Computed values

* Bi2ScO4F (P4/mmm): r2SCAN energy of formation -2.27 eV/atom
* Tl$_{3}$La$_{2}$PmS$_{6}$ (C2/m): r2SCAN+rVV10 energy of formation -1.72 eV/atom
* HfZrSbP (P$\bar{6}$m2): r2SCAN energy of formation -1.20 eV/atom
* SrCa4SnSi2O8I4 (P1): r2SCAN energy of formation -2.68 eV/atom
* SrMnHgGa$_{2}$ (P4/mmm): rSCAN (remark: doubtful: it includes the strain energy of another functional's geometry) energy of formation -0.22 eV/atom
* AgCu2SbO4 (P2/c): r2SCAN+rVV10 energy of formation -0.88 eV/atom
* WIr$_{2}$Ni (P4/mmm): r2SCAN energy of formation -0.13 eV/atom
* SmInSe$_{2}$ (R$\bar{3}$m): PBEsol energy of formation -1.17 eV/atom